Task: estimate the r2SCAN + SOC result for Cu2CdGeSe3S [Cm] (remark: The undoped crystal's own electrons and holes change the coefficient by 10 μV/K or more up to 10¹⁹ per cm³ at 600 K and up to 10²⁰ at 900 K, and the second set's often at heavier doping and lower temperature too. Those values, of which some even have their sign reversed, hang on the gap, and on giving electrons and holes the same relaxation time. r2SCAN usually makes a gap too narrow. HSE06 gives these bands a gap of 0.97 eV).
Answer: thermoelectric power of the undoped crystal along its least conducting principal axis at 300 K -399 uV/K, thermoelectric power of the undoped crystal along its least conducting principal axis at 600 K -179 uV/K and thermoelectric power of the undoped crystal along its least conducting principal axis at 900 K -118 uV/K

Task: estimate the r2SCAN with HSE06 band edges result for F on Se's site in Mg2SiSe4 [Pnma] (site 4c at 0.41 0.25 0.26, in the growth that favours it most).
Answer: formation energy with the Fermi level at midgap 1.41 eV